crystal	symmetry	method	ΔE_hull [meV per atom]	cohesive energy [eV atom⁻¹]	theoretical density [g cm⁻³]	heat of formation with spin-orbit effects included [eV atom⁻¹]
KBiP4O12	P21	r²SCAN	0.0	5.07	3.82	-2.219